Calculated properties

Crystal & Space group & Theory & Remark & Net moment [μB/formula unit] \\
\hline
HfMnRuRh & F-43m & r²SCAN & - & 0.00 \\
Co$_{2}$NiCu & P2/m, No. 10 & LDA & another spin order may be lower & 3.59 \\
LaThNi$_{4}$ & P4/nmm, No. 129 & GGA-PBEsol & - & 0.00 \\
Sr$_{6}$CeO$_{8}$ & Fm$\bar{3}$m, No. 225 & HSE & - & 0.00 \\
KBaCu$_{3}$O$_{6}$ & Cmcm, No. 63 & r2SCAN+U & - & 0.00 \\
Ba$_{3}$Lu$_{4}$O$_{9}$ & R3, No. 146 & GGA-PBE & - & 0.00 \\
NbCrP & Pnma, No. 62 & r²SCAN & - & 1.87 \\
Cs$_{2}$Ge$_{2}$Br$_{3}$Cl$_{3}$ & P1, No. 1 & r²SCAN & - & 0.00 \\
MnFe & Pm$\bar{3}$m, No. 221 & r²SCAN & other calculations of this phase find no net moment & 6.34 \\
Zn3V2O8 & Cmce & r²SCAN & - & 0.00 \\
Sr$_{2}$AuCrO$_{4}$ & P4/mmm, No. 123 & GGA-PBEsol & not the ground state & 3.92 \\
Rh$_{2}$Ni & P$\bar{3}$m1, No. 164 & r²SCAN & another spin order may be lower & 1.82 \\
Y2MnSi & Amm2 & r²SCAN & - & 3.23 \\
V$_{2}$Pd$_{8}$Cu & C2/m, No. 12 & r²SCAN & - & 3.54 \\
Ag$_{2}$HgSiSe$_{2}$S$_{2}$ & P1, No. 1 & r2SCAN+rVV10 & - & 0.00 \\
ArC$_{6}$ & Im$\bar{3}$m, No. 229 & GGA-PBE & - & 0.00 \\